Calculations on AgAu3Ba2Sn4 in P-4m2, No. 115 with DFT (r2SCAN) yield a mean atoms-in-molecules (AIM) charge on Ba of 1.31 e, a mean atoms-in-molecules (AIM) charge on Ag of -0.38 e, a mean atoms-in-molecules (AIM) charge on Au of -1.03 e and a mean atoms-in-molecules (AIM) charge on Sn of 0.21 e. With DFT (r2SCAN), we obtain for SrPdPt2 in R-3m a mean atoms-in-molecules (AIM) charge on Sr of 1.40 e, a mean atoms-in-molecules (AIM) charge on Pd of -0.22 e and a mean atoms-in-molecules (AIM) charge on Pt of -0.59 e. With DFT (r2SCAN), we obtain for CoCuGaNi in F-43m, No. 216 a mean atoms-in-molecules (AIM) charge on Co of 0.02 e, a mean atoms-in-molecules (AIM) charge on Ni of -0.26 e, a mean atoms-in-molecules (AIM) charge on Cu of -0.03 e and a mean atoms-in-molecules (AIM) charge on Ga of 0.28 e. With r2SCAN+rVV10, we obtain for AgI2Tl in I4/mcm, No. 140 a mean atoms-in-molecules (AIM) charge on Tl of 0.61 e, a mean atoms-in-molecules (AIM) charge on Ag of 0.34 e and a mean atoms-in-molecules (AIM) charge on I of -0.47 e.